DFT results

Nb4C3 [R3m] | r2SCAN | worst-axis resistivity scaling figure of merit ρ0 × λ: 32.5 ×10⁻¹⁶ Ω m²
BaSrPd2Ga2 [P-3m1, no. 164] | r2SCAN | worst-axis resistivity scaling figure of merit ρ0 × λ: 30.3 ×10⁻¹⁶ Ω m²
YAgAu2Ga2 [P-3m1, no. 164] | r2SCAN | worst-axis resistivity scaling figure of merit ρ0 × λ: 12.6 ×10⁻¹⁶ Ω m²
BaMg2In2 [P4/nmm, no. 129] | r2SCAN | worst-axis resistivity scaling figure of merit ρ0 × λ: 22.6 ×10⁻¹⁶ Ω m²
Sr3Pa2PuAs6 [C2/m, no. 12] | r²SCAN+rVV10 | worst-axis resistivity scaling figure of merit ρ0 × λ: 116 ×10⁻¹⁶ Ω m² | charge-current spin polarization Pj: 65 %
Ta2FeAl3 [P63/mmc, no. 194] | r2SCAN | worst-axis resistivity scaling figure of merit ρ0 × λ: 26.1 ×10⁻¹⁶ Ω m²
YCu3V4O12 [C2/m, no. 12] | r²SCAN+U | worst-axis resistivity scaling figure of merit ρ0 × λ: 282 ×10⁻¹⁶ Ω m² | charge-current spin polarization Pj: 100 %
TaV4B6 [Cmmm, no. 65] | r2SCAN | worst-axis resistivity scaling figure of merit ρ0 × λ: 15.8 ×10⁻¹⁶ Ω m²